Computed values

| Formula | System | Method | Remark | FWHM at room temperature of the luminescence from hole capture by a centre of charge 0 [eV] |
|---|---|---|---|---|
| orthorhombic AGS | Ga antisite on the S site, site at 0.1 0.14 0.61, multiplicity 4, Wyckoff letter a | r2SCAN with HSE06 band edges | further charges may be stable | 0.30 |